- CuZr2Si (Pmc2_1, #26): r2SCAN meta-GGA computed electronic band gap 0.00 eV